At the r²SCAN level, La2Fe (space group C2/m, no. 12) shows a magnetic moment per atom of 0.62 Bohr magnetons per atom.
According to BSE on r²SCAN, LiBe5NOF12 (space group P1, no. 1) has a X-ray linear dichroism (XLD) at the nitrogen K edge of 26.11 Mb and a BSE core-exciton binding energy of the first N K-edge peak of 9.4 eV.